Simulation summary

crystal & symmetry & case & method & remark & result \\
\hline
MoO8TiV2 & #71 & (001) facet, 9.8 Å film & DFT-r2SCAN & doubtful: the cell may not be fully relaxed & spin polarisation near the Fermi level 71.33 % \\
Eu2Rh4AsP3 & Amm2 & - & DFT-PBEsol & - & spin polarisation near the Fermi level 40.46 %; shear modulus (Hill average) 73.75 GPa; Young's modulus (Hill average) 189.0 GPa; largest spin moment on one atom 6.621 μB; Poisson's ratio (Hill average) 0.281; longitudinal speed of sound in a polycrystal 5.146 km/s \\
Ba$_2$Ag$_2$NiO$_2$Se$_2$ & I4/mmm & As$_{\mathrm{Se}}$, 1-in-8 replacement & DFT-HSE06 & doubtful & spin polarisation near the Fermi level 8.35 % \\
Sc3CoZn2 & P4/mmm & - & DFT-PBEsol & - & spin polarisation near the Fermi level 2.34 %; shear modulus (Hill average) 48.48 GPa; Young's modulus (Hill average) 124.1 GPa; elastic constant C11 152.3 GPa; elastic constant C12 59.56 GPa; elastic constant C13 74.91 GPa \\
Pt$_4$NiCd intermetallic & P4/mmm & - & DFT (LDA) & doubtful & spin polarisation near the Fermi level -14.64 % \\
rubidium vanadium bromide (Rb$_2$VBr$_5$) & I4mm & under uniaxial strain of -2.4% in the [001] direction & WC & - & spin polarisation near the Fermi level 100 %; largest spin moment on one atom 1.829 μB \\
iron cobalt boride (FeCoB$_2$) & Pmc2$_1$ & - & DFT-PBEsol & - & spin polarisation near the Fermi level -63.76 %; largest spin moment on one atom 0.999 μB \\
yttrium iron gallium carbide (YFe$_2$Ga$_2$C) & P4/mmm & neutral V$_{\mathrm{C}}$, 24-atom supercell & MGGAC & - & spin polarisation near the Fermi level 9.32 %; largest spin moment on one atom 2.550 μB \\